{"formula": "TlPuBr6", "sg": "R-3", "xc": "r²SCAN+rVV10", "E_hull [meV per atom]": 86, "cohesion energy [eV/atom]": 3.05, "volumetric mass density [g cm⁻³]": 5.86, "energy of formation including the spin-orbit interaction [eV/atom]": -1.188}
{"formula": "KTlZnF4", "sg": "I4mm", "xc": "r2SCAN", "E_hull [meV per atom]": 21, "cohesion energy [eV/atom]": 3.67, "volumetric mass density [g cm⁻³]": 5.70, "energy of formation including the spin-orbit interaction [eV/atom]": -2.515}
{"formula": "Tl2PbHgCl6", "sg": "R3", "xc": "r²SCAN+rVV10", "E_hull [meV per atom]": 60, "cohesion energy [eV/atom]": 2.78, "volumetric mass density [g cm⁻³]": 5.69, "energy of formation including the spin-orbit interaction [eV/atom]": -1.068}
{"formula": "Fr2Hg3Cl8", "sg": "Cm", "xc": "r²SCAN+rVV10", "E_hull [meV per atom]": 56, "volumetric mass density [g cm⁻³]": 5.39, "energy of formation including the spin-orbit interaction [eV/atom]": -1.280}
{"formula": "UP2O8I", "sg": "C2/m", "xc": "r2SCAN", "E_hull [meV per atom]": 4, "cohesion energy [eV/atom]": 5.43, "volumetric mass density [g cm⁻³]": 3.94, "energy of formation including the spin-orbit interaction [eV/atom]": -2.424}
{"formula": "C16H12Cl2OS", "sg": "P21", "xc": "r²SCAN+rVV10", "E_hull [meV per atom]": 204, "cohesion energy [eV/atom]": 5.06, "volumetric mass density [g cm⁻³]": 1.58}
{"formula": "C10H12Br4Cl2CuN2O", "sg": "P-1", "xc": "r²SCAN+rVV10", "E_hull [meV per atom]": 200, "cohesion energy [eV/atom]": 4.33, "volumetric mass density [g cm⁻³]": 2.43}
{"formula": "TbPS", "sg": "Pnma", "xc": "r2SCAN", "remark": "4f levels left out", "E_hull [meV per atom]": 0.0, "volumetric mass density [g cm⁻³]": 6.10}
{"formula": "RbK2PtO4", "sg": "I-4m2", "xc": "r2SCAN", "E_hull [meV per atom]": 3, "cohesion energy [eV/atom]": 3.66, "volumetric mass density [g cm⁻³]": 4.76, "energy of formation including the spin-orbit interaction [eV/atom]": -1.232}
{"formula": "C12H9CdN3O4", "sg": "P-1", "xc": "r²SCAN+rVV10", "E_hull [meV per atom]": 202, "cohesion energy [eV/atom]": 5.15, "volumetric mass density [g cm⁻³]": 2.18}
{"formula": "VP3O9 (vanadium(III) metaphosphate)", "sg": "P212121", "xc": "r²SCAN+U", "E_hull [meV per atom]": 22, "volumetric mass density [g cm⁻³]": 2.98}
{"formula": "KGa(SO4)2 (potassium gallium sulfate)", "sg": "C2/m", "xc": "r2SCAN", "E_hull [meV per atom]": 0.0, "cohesion energy [eV/atom]": 4.47, "volumetric mass density [g cm⁻³]": 3.12}
{"formula": "Li4Pa3PuSe8", "sg": "R-3m", "xc": "r2SCAN", "E_hull [meV per atom]": 29, "cohesion energy [eV/atom]": 4.63, "volumetric mass density [g cm⁻³]": 7.03, "energy of formation including the spin-orbit interaction [eV/atom]": -1.556}
{"formula": "Na3TbTm2Te6", "sg": "C2/m", "xc": "r²SCAN+rVV10", "remark": "4f levels left out", "E_hull [meV per atom]": 1, "volumetric mass density [g cm⁻³]": 6.03, "energy of formation including the spin-orbit interaction [eV/atom]": -1.539}
{"formula": "BaFeH2P3O11", "sg": "P1", "xc": "r²SCAN+U", "E_hull [meV per atom]": 0.0, "volumetric mass density [g cm⁻³]": 3.63}
{"formula": "Fr2NpO3", "sg": "Cmc21", "xc": "r²SCAN+U", "E_hull [meV per atom]": 0.0, "volumetric mass density [g cm⁻³]": 8.04}
{"formula": "C16H13F6N5O", "sg": "P1", "xc": "r²SCAN+rVV10", "E_hull [meV per atom]": 314, "cohesion energy [eV/atom]": 4.92, "volumetric mass density [g cm⁻³]": 1.77}
{"formula": "C2H14B2N2", "sg": "P21/c", "xc": "r²SCAN+rVV10", "E_hull [meV per atom]": 149, "cohesion energy [eV/atom]": 3.78, "volumetric mass density [g cm⁻³]": 0.93}
{"formula": "KAgTeCl6", "sg": "P312", "xc": "r²SCAN+rVV10", "E_hull [meV per atom]": 40, "cohesion energy [eV/atom]": 2.70, "volumetric mass density [g cm⁻³]": 3.03, "energy of formation including the spin-orbit interaction [eV/atom]": -1.087}
{"formula": "CaB3O3(OH)5·H2O", "sg": "P-1", "xc": "r²SCAN+rVV10", "E_hull [meV per atom]": 2, "cohesion energy [eV/atom]": 5.11, "volumetric mass density [g cm⁻³]": 2.22, "measured": "density = 2.12 g/cm³ (meyerhofferite, specific gravity of mineral)"}
{"formula": "Mg3(BO3)2", "sg": "Pnnm", "xc": "r2SCAN", "E_hull [meV per atom]": 0.0, "cohesion energy [eV/atom]": 6.03, "volumetric mass density [g cm⁻³]": 3.10, "measured": "density = 3.1 g/cm³ (kotoite)"}
{"formula": "Fe2TiO5", "sg": "C2/c", "xc": "r²SCAN+U", "E_hull [meV per atom]": 32, "volumetric mass density [g cm⁻³]": 4.74, "measured": "density = 4.81 g/cm³ (monoclinic, V3O5 type, single crystal, directly measured density, not X-ray)"}
{"formula": "CaCuO2", "sg": "P21/c", "xc": "r2SCAN", "E_hull [meV per atom]": 27, "cohesion energy [eV/atom]": 4.90, "volumetric mass density [g cm⁻³]": 4.72}
{"formula": "CaAgSbTe3", "sg": "P21/m", "xc": "r²SCAN+rVV10", "E_hull [meV per atom]": 73, "cohesion energy [eV/atom]": 3.26, "volumetric mass density [g cm⁻³]": 6.05, "energy of formation including the spin-orbit interaction [eV/atom]": -0.634}